Task: estimate the r2SCAN+rVV10 result for the 119Sn Mössbauer spectrum of BaAu2SnSe4 in Ama2.
Answer: isomer shift against CaSnO3 or SnO2 (Sn) 1.76 mm/s, quadrupole splitting (Sn) 0.75 mm/s, field gradient Vzz (Sn) -8.27 ×10²¹ V/m² and field gradient's asymmetry (Sn) 0.79

Q: What does r2SCAN + SOC give for CB electrons in In2S5 in Cc?
A: The Seebeck coefficient at 300 K (doping 1e+18 per cm³) is -357 μV/K, the Seebeck coefficient at 300 K (doping 1e+19 per cm³) is -172 μV/K and the Seebeck coefficient at 300 K (doping 1e+20 per cm³) is -51 μV/K.

Q: What does a hydrogen-like model (on r2SCAN's band mass) give for Be on Al's site in GaAl3P4 in P-43m (remark: a hydrogen-like estimate)?
A: The defect's deepest level, from the nearer band edge is 0.12 eV and the Be's acceptor level above the valence-band top is 0.12 eV.

Task: estimate the r2SCAN+rVV10 result for BaSrMnS3 in Pnma.
Answer: field gradient Vzz (Ba) 7.65 ×10²¹ V/m², field gradient's asymmetry (Ba) 0.94, quadrupole coupling size (Ba) 43.6 MHz, highest NQR line (Ba) 24.8 MHz, field gradient Vzz (Sr) -2.27 ×10²¹ V/m² and field gradient's asymmetry (Sr) 0.40

Q: What does MACE-MPA-0 (machine-learned potential) give for Pd3CuGa2 in P4/mmm?
A: The energy of formation is -0.49 eV/atom.

Q: What does r2SCAN+U give for Mg2TaVO6 in P21/m?
A: The energy above hull is 91 meV/atom, the density is 6.04 g/cm³ and the formation energy with spin-orbit coupling is -2.932 eV/atom.

Task: estimate the r²SCAN result for Ge2WO5 in Immm.
Answer: volume 18.1 Å³/atom

Q: What does r2SCAN+U give for the (1-11) facet of MgFeSn2O6 in P1 (terminated by O over 2 O, from the bulk band edges)?
A: The surface ionization energy is 5.97 eV.

Q: What does r²SCAN give for the (100) facet of Mg4P6ON12 in I-43m (terminated by a half-occupied layer of P over Mg2N4)?
A: The outer atoms move out from slab middle (P) is 0.18 Å.

Task: estimate the r2SCAN+U result for the (111) facet of Cs2KMoF6 in Fm-3m (terminated by a half-occupied layer of K over Cs).
Answer: moment within spheres of topmost atoms (Mo) 1.71 μB

Q: What does r²SCAN give for K3Sr3OsO8 in R-3m?
A: The volume is 18.2 Å³/atom.

Task: estimate the r²SCAN result for TiTaMn4 in P-3m1 (remark: doubtful: it includes the strain energy of another functional's geometry).
Answer: energy of formation -0.04 eV/atom